DFT results

Formula & Space group & Functional & Largest clamped film e31f [C/m²] & Largest harvesting figure [GPa] \\
\hline
trigonal Ru₃PtY₂Ba₆O₁₈ & P3m1 & r2SCAN and HSE06 & 0.09 & 0.04 \\